DFT-r2SCAN predicts that magnesium ruthenium antimonide (MgRuSb) (space group Pnma, orthorhombic) has a volume per atom of 19.1 Å3/atom.
DFT-HSE06 predicts that Sb incorporated on the Ge sublattice (Sb_Ge) in BGO (bismuth germanate) has a trap level E_t − E_v (+/−) of 2.66 eV and a trap depth E_c − E_t (+/−) of 2.30 eV.
DFT-r2SCAN gives Ni5S5O3 (space group Cm, monoclinic) (remark: doubtful: the cell and its end members may not have kept one structure) a mixing enthalpy with respect to C2/m Ni5O8 and C2/m Ni5S8 of 124.7 meV atom⁻¹.
LDA+SOC predicts that Zr2FeIn3 intermetallic (space group P63/mmc, hexagonal) (remark: not the ground state) has a net spin moment of 0.22 μ_B/atom.
DFT-r2SCAN gives CsRh2F7 (space group C2/c) an energy separation ΔE to the next valence band of 0.00 eV.
DFT-HSE06 predicts that MgZnSe2 (space group Pmc21) has an E_form of -1.13 eV/atom.
DFT-r2SCAN gives stannite Cu2CdGeSe4 (space group I-42m) a shear elastic modulus of 25 GPa and a Young's modulus of elasticity of 66 GPa.
r2SCAN+rVV10 predicts that an orthorhombic ThSe2(100)/tetragonal InGaAs2(100) [zincblende (110)] stack has a work of separation (WoS) of 0.50 J/m2, a shortest distance across the interface of 2.39 Å and an interface dipole Δ of 0.83 eV.
rSCAN gives tetragonal double perovskite Cs2AgAuCl6 (uniaxial strain ε = +2.4% along [001]) a hole effective mass (harmonic mean over directions) of 0.378 m_e.
rVV10 predicts that Ga2Te3Se2 (space group C2/m) has a volume per atom of 30.0 Å3/atom.
DFT-r2SCAN predicts that Hf3NiRh2InAl2 (space group Amm2) has a ratio of absorption cross-section to particle volume for a small sphere suspended in water at wavelengths of 400 to 700 nm of 12 μm²/μm³ and a ratio of absorption cross-section to particle volume for a small sphere suspended in water at wavelengths of 700 to 1350 nm of 4.2 μm²/μm³.
PET-OMat-S (machine-learned potential) predicts that CoRuNi2 intermetallic (space group Pm, monoclinic) has a Voigt–Reuss–Hill shear modulus of 103.4 GPa, a polycrystalline Young's modulus (Hill) of 263.6 GPa, a highest Γ-point phonon frequency of the simulation cell of 268.1 1/cm, a relative energy vs. Pmm2 ordering of 3.736 meV atom⁻¹, an isotropic Poisson ratio (VRH) of 0.275 and a v_L (polycrystal) of 5.791 km/s.
r2SCAN+D3(BJ) predicts that Sr2SCl2 (space group R-3m, rhombohedral) (remark: doubtful) has a hole effective mass (harmonic mean over directions) of 1.263 m_e.
r2SCAN+rVV10 predicts that a monoclinic BaBiO3(010)/rhombohedral SrCN2(11-20) stack has a work of separation (WoS) of 0.92 J/m2, a shortest distance across the interface of 2.52 Å and an interface dipole Δ of 0.05 eV.
r2SCAN+U gives K3NpO2F5 (space group I41/amd) an energy above the hull (EAH) of 0.0 meV atom⁻¹ and a mass density of 4.20 g/cm3.
r2SCAN+rVV10 predicts that Ba12Pd5Pt intermetallic (space group C2/m, monoclinic) has a partial DOS of Ba 5d states at E_F per eV and Ba atom of 0.46, a partial DOS of Pd 4d states at E_F per eV and Pd atom of 0.025 and a partial DOS of Pt 5d states at E_F per eV and Pt atom of 0.027.